| Crystal | Space group | Functional | Remark | Result |
|---|---|---|---|---|
| EuAgGa3 | I4mm | PBEsol | not the ground state | volume of the conventional unit cell (10 atoms) 198.6 Å³ |
| Mn₂RuSc₂Sn | C2/m | PBEsol | - | volume of the conventional unit cell (Z = 2) 188.7 Å³; volume per atom 15.73 Å³ |
| Mg2TiGeO6 | R3 | LDA | - | volume of the conventional unit cell (hexagonal axes, 30 atoms) 293.4 Å³ |
| GaSb (gallium antimonide) | I4̄m2 | PET-OMat-S (machine-learned potential) | - | volume of the conventional unit cell (4 atoms) 96.97 Å³ |
| CdHg3Se3Te | Cm | PBEsol | - | volume of the conventional unit cell (16 atoms) 481.2 Å³ |
| Ge₃Sr | I4/mmm | r2SCAN | - | volume of the conventional unit cell 729.0 Å³; number of formula units Z 8; volume per atom 22.78 Å³ |
| montroydite (HgO) | Pnma | optB88-vdW | - | volume of the conventional unit cell 135.3 Å³; number of atoms in the cell 8 |
| AgCsMgS₂ | Cmme | r2SCAN | - | volume of the conventional unit cell 553.1 Å³; number of formula units Z 4 |
| AsB₂N | P4̄m2 | r2SCAN+rVV10 | - | volume of the conventional unit cell (4 atoms) 38.15 Å³ |
| Al₃CoCuNi | P3m1 | EAM (force field) | - | volume of the conventional unit cell (6 atoms) 80.07 Å³ |
| B2 TiCo | Pm-3m | PET-OMat-S (machine-learned potential) | - | volume of the conventional unit cell 26.52 Å³; number of formula units Z 1; volume per atom 13.26 Å³ |
| Sc2Cd | Fmmm | r2SCAN | - | volume of the conventional unit cell (12 atoms) 275.8 Å³ |